{"compound": "orthorhombic TiOI", "space_group": "No. 59", "method": "r2SCAN+U+rVV10", "hole mass within layers [m_e]": 2.3, "hole density of states mass [m_e]": 6.0, "effective density of valence states at 300 K [per cm³]": 3.7e+20, "distance to the next valence band of its spin [eV]": 0.15, "distance to the valence top of the other spin [eV]": 0.32}